LiMo2SbO8 [C2/c] by DFT-r2SCAN (remark: without LO-TO splitting) => top optical phonon 946 cm-1
PaTl3Po4 [Cmmm] by r2SCAN+rVV10 => calculated band gap 0.12 eV
NaBi$_2$RhO$_6$ [R3] by DFT-r2SCAN => field gradient Vzz (Na) 0.44 ×10²¹ V/m², field gradient's asymmetry (Na) 0.00, quadrupole coupling size (Na) 1.10 MHz, highest NQR line (Na) 0.548 MHz, field gradient Vzz (Rh) 0.75 ×10²¹ V/m², field gradient's asymmetry (Rh) 0.00
Co$_3$Ni [P$\bar{6}$m2], at 8 GPa by DFT-PBEsol => net moment 1.34 μB/atom
TiCo4Al5 [P4/mmm] by DFT-r2SCAN => net moment 0.00 μB/atom
Ba$_2$SrMg$_2$Bi$_4$ [C2/m] by PET-OMAD-S (machine-learned potential) (remark: without LO-TO splitting) => top optical phonon 215 cm-1
Ti4GaSbN2 [P-6m2] by DFT-r2SCAN => quadrupole coupling size (Sb) 276 MHz, highest NQR line (Sb) 82.8 MHz, field gradient Vzz (N) -0.22 ×10²¹ V/m², field gradient's asymmetry (N) 0.00, quadrupole coupling size (N) 0.109 MHz, highest NQR line (N) 0.082 MHz
PbTi$_2$O$_6$ [Pbcn] by DFT-r2SCAN => energy of formation -2.53 eV/atom